Calculated properties

When tetragonal Hf$_{4}$FeNi [I422] is calculated with r2SCAN meta-GGA, the largest spin moment within a sphere is 1.30 μB.

We ran r2SCAN meta-GGA on Bi5Ru2O12 [C2/m] and found that its largest spin moment within a sphere is 1.24 μB.

When monoclinic CsCr$_{3}$V$_{2}$Se$_{8}$ [C2/m] is calculated with r2SCAN meta-GGA, the largest spin moment within a sphere is 2.93 μB.

We ran r2SCAN+U on trigonal KW$_{3}$Cl$_{9}$ [P$\bar{3}$1m] and found that its largest spin moment within a sphere is 1.59 μB, its mean spin splitting in the top 1 eV of filled states is 0.016 eV, its mean spin splitting in the bottom 1 eV of empty states is 0.010 eV and its best other order less best altermagnet is -0.2 meV per magnetic atom.